Calculated properties

formula; symmetry; theory; average volume per atom [Å³ per atom]
Pa3PuO8; Pm-3m; r²SCAN; 13
ScHfZr2; Cmmm; PET-MAD-S 1.6 (machine-learned potential); 23